formula  symmetry  system  theory  remark  result
ordered Mg0.5Cd0.25Zn0.25Se  R3m  -  DFT-PBEsol  -  lowest Γ-point phonon frequency excluding acoustic modes (imaginary reported as negative) 28.71 cm⁻¹
Ti3CrRu4  P4/mmm  -  DFT (r2SCAN)  -  worst-axis resistivity scaling figure of merit ρ0 × λ 42.6 ×10⁻¹⁶ Ω m²
ordered Mg0.4Zn0.6Se0.2Te0.8  R3m  -  PET-OMAD-S+D3(BJ) (machine-learned potential)  -  lowest Γ-point phonon frequency excluding acoustic modes (imaginary reported as negative) 23.70 cm⁻¹; mean κ_lat (T = 300 K) 6.784 W/(m K); phonon thermal conductivity perpendicular to the c-axis at 300 K 7.754 W/(m K); average lattice thermal conductivity of the isotopically pure crystal at 300 K 7.009 W/(m K)
TaVRhIr  I-4m2  -  r²SCAN + SOC  -  V orbital moment for magnetization along the b axis -0.017 Bohr magnetons; Rh orbital moment for magnetization along the b axis 0.003 Bohr magnetons
Ba3Si2As4  C2/c  evaluated at temperature T = 600 K  r²SCAN+rVV10  -  50% quantile of the κL-weighted phonon frequency distribution for a 100 nm grain size 42 cm⁻¹; 90% quantile of the κL-weighted phonon frequency distribution for a 100 nm grain size 102 cm⁻¹
Au3In2Bi  Cmcm  -  hybrid DFT (HSE06)  -  calculated band-gap energy 0.00 eV
SbTeSe  C2/m  -  r²SCAN+rVV10  -  electronic density of states at the Fermi level N(EF) 0.019 per eV per atom
a-Ta19.1Y6.6Si5.6O68.8  -  -  r²SCAN with HSE06's shift  a learned potential made the glass  calculated Tauc optical gap 4.974 eV; n at 633 nm 1.920
Sc2Pt4Si3  Cmce  -  DFT (r2SCAN)  -  interband ε2 at 0.5 eV 68; interband ε2 at 0.75 eV 31; interband ε2 at 1 eV 27; interband ε2 at 1.25 eV 29; interband ε2 at 1.5 eV 25; interband ε2 at 2 eV 16
SrCu2O2  I4_1/amd  -  HSEsol  -  ΔEf -1.49 eV per atom
NbMo2  I4/mmm  -  DFT (r2SCAN)  metallic, and in good metals electrons carry most of the heat  κe at 300 K (Wiedemann–Franz, PBEsol) 160 W/(m K); B/G ratio 2.35; speed of longitudinal sound waves 6.25 km/s; shear wave velocity 3.25 km/s; average elastic wave velocity vm 3.64 km/s; θ_Debye 427 K; lower limit of lattice thermal conductivity 1.1 W/(m K)
MoSe2 on SnS2  -  -  r²SCAN+rVV10 with HSE06 band edges  -  electron barrier from SnS2 into MoSe2 1.063 eV
a-Zr–Ba–O–N (28.4 at.% Zr, 9.5 at.% Ba, 54.1 at.% O and 8.1 at.% N)  -  -  r²SCAN+rVV10  a learned potential made the glass; this method failed its lab check; its conductivities tend to be low  κAF at 600 K 0.859 W/(m K)
boron thiophosphate  I222  valence-band holes  HSE06 + SOC  -  300 K Seebeck coefficient when doped to 1e+18 carriers per cubic centimeter 635 μV K⁻¹; 300 K Seebeck coefficient when doped to 1e+19 carriers per cubic centimeter 437 μV K⁻¹; 300 K Seebeck coefficient when doped to 1e+20 carriers per cubic centimeter 245 μV K⁻¹; 300 K Seebeck coefficient when doped to 1e+21 carriers per cubic centimeter 82 μV K⁻¹
CaZr(SO4)3  R3c  La on Ca's site  r²SCAN with HSE06 band edges  further charges may be stable  ZPL (h⁺ capture at q = 0) 4.25 eV; E_rel (h⁺ capture at q = 0) 1.18 eV; mean phonon energy of the q → q + 1 hole-capture transition with q = 0 103 meV; classical NMP hole-capture barrier (initial charge state 0) 2.00 eV; photoluminescence peak energy for radiative recombination of a valence-band hole with the defect in charge state 0 3.07 eV; emission FWHM at 300 K for hole capture in charge state 0 0.83 eV
Mn3Sn  Pmmn  -  DFT (r2SCAN)  -  plasma frequency ωp 2.69 eV; vF,rms 2.51 ×10⁵ m/s; ρ0 × λ 19.1 ×10⁻¹⁶ Ω m²; minimum unscreened plasma frequency 2.33 eV; maximum plasma frequency 3.12 eV; ρ × λ (best axis) 13.8 ×10⁻¹⁶ Ω m²
Ti3RuPd4(110) surface  P4/mmm  thickness t = 11.2 Å  DFT (r2SCAN)  -  calculated band-gap energy 0.00 eV
Ca2IrNi4Sb3  C222  As at the Sb position (4-fold site), 1 out of 9  r²SCAN+SOC  doubtful: it includes the strain energy of another functional's geometry  substitutional energy -0.19 eV
Sr2CaP2  Ibam  P interstitial, optimal growth conditions for forming the defect  r²SCAN+rVV10 with HSE06 band edges  further charges may be stable  E_form (EF at midgap) 1.77 eV
ordered Ta0.75Nb0.25  Cmcm  -  PET-OMAD-S (machine-learned potential)  -  lowest Γ-point phonon frequency excluding acoustic modes (imaginary reported as negative) 69.12 cm⁻¹
Ba8Au2Ga  Cm  -  DFT (r2SCAN)  -  saturation magnetization 0.008 T; spin polarization at the Fermi level 24 %
rock-salt lead polonide  -  conduction-band electrons  HSE06 + SOC  -  900 K Seebeck coefficient when doped to 1e+18 carriers per cubic centimeter 40 μV K⁻¹; 900 K Seebeck coefficient when doped to 1e+19 carriers per cubic centimeter 34 μV K⁻¹; 900 K Seebeck coefficient when doped to 1e+20 carriers per cubic centimeter -28 μV K⁻¹; 900 K Seebeck coefficient when doped to 1e+21 carriers per cubic centimeter -74 μV K⁻¹
LaMgInSe3  Cmcm  -  r²SCAN + SOC  -  SOC-induced valence-band spin splitting 0.00 meV; valence-band spin-splitting strength αv 0.00 eV Å; conduction-band spin splitting 0.00 meV; conduction-band spin-splitting coefficient α 0.00 eV Å
1T-vanadium(IV) selenide  P-3m1  isolated Pd impurity  r²SCAN+rVV10  it replaces V; with a chemical potential of -2.55 eV for the replaced atom  solution enthalpy referenced to the pure solute element -0.72 eV